According to DFT (r2SCAN), ZnAl2SeS3 (P1) has a mean net atomic charge of Zn from Bader analysis of 0.94 e, a mean net atomic charge of Al from Bader analysis of 2.32 e, a mean net atomic charge of Se from Bader analysis of -1.31 e and a mean net atomic charge of S from Bader analysis of -1.42 e.